DFT results

We ran DFT (r2SCAN) on LiMg2 in I4/mmm and found that its unit-cell volume (6 atoms) is 124.0 Å³ and its volume per atom is 20.66 Å³.
When Y₃Sc₄Rh₄ in No. 71 is calculated with DFT (r2SCAN), the cell volume (22 atoms) is 470.8 Å³.
When Cs₂PbCl₂At₂ in No. 139 is calculated with DFT (LDA), the unit cell volume (14 atoms) is 574.1 Å³ and the volume per atom is 41.01 Å³.
We ran DFT (r2SCAN) on Na₂Sn in No. 63 and found that its volume of the unit cell (12 atoms) is 319.2 Å³.
We ran DFT (r2SCAN) on ZrRe₄B₄ in No. 86 and found that its unit cell volume is 226.1 Å³ and its number of formula units Z is 2.
We ran PET-OMat-S (machine-learned potential) on orthorhombic Cu2GeSe3 in Imm2 and found that its conventional cell volume (12 atoms) is 267.8 Å³ and its volume per atom is 22.31 Å³.
We ran DFT-PBEsol on Ba₂SiO₂S₂ in No. 11 and found that its unit cell volume (14 atoms) is 298.4 Å³.
We ran vdW-DF-cx on AgGaSe₂ in No. 115 and found that its conventional cell volume is 100.4 Å³ and its number of atoms in the cell is 4.
When Nb2HgZn2Al2Si2 in Cmcm is calculated with DFT (r2SCAN), the unit-cell volume (Z = 16) is 2362 Å³.
We ran PET-OMat-S (machine-learned potential) on CoNiCuGa2 in P3m1 and found that its volume of the unit cell (5 atoms) is 67.75 Å³.
When Co₂SiGe₂ in No. 164 is calculated with DFT-PBEsol, the cell volume (5 atoms) is 64.13 Å³.
When PdZrF₈ in No. 7 is calculated with r2SCAN+rVV10, the unit cell volume is 244.0 Å³ and the number of atoms in the cell is 20.